First-principles data

r²SCAN run on monoclinic Sc2OSe2 (space group C2/m, no. 12) finished: net moment = 0.00 μB/formula unit